First-principles data

formula & symmetry & system & functional & lowest ω$_{opt}$(Γ) (< 0 if imaginary) [1/cm] \\
\hline
B2AsSb & P-4m2 & +3.6% biaxial strain in the (001) plane, other dimensions held & PBE+D4 & 154.4 \\